Simulation summary

WTaNbMo3 [Cmm2] by vdW-DF3-opt2 -> cell volume 195.5 Å³, number of formula units Z 2
InMg2SrGe [I4mm] by DFT-PBEsol -> cell volume 249.6 Å³, number of atoms in the cell 10
Ta2O3(SeO4)2 [R-3m] by r2SCAN+rVV10 -> cell volume (hexagonal axes) 637.6 Å³, number of atoms in the cell 45
SiSn [R3m] by DFT (LDA) -> cell volume (hexagonal axes) 1111 Å³, number of formula units Z 21, volume per atom 26.46 Å³
NbTl3O4 [R3m] by r2SCAN+rVV10 -> cell volume (hexagonal axes, Z = 3) 489.6 Å³
GeSe2 [P21/c] by rev-vdW-DF2 -> cell volume 672.1 Å³, number of formula units Z 8
TiZrHf2O8 [Pmm2] by SevenNet-0 (machine-learned potential) -> cell volume 133.1 Å³, number of atoms in the cell 12
Ta31TiLi32O64 [P-6m2] by DFT (r2SCAN) -> cell volume (128 atoms) 1212 Å³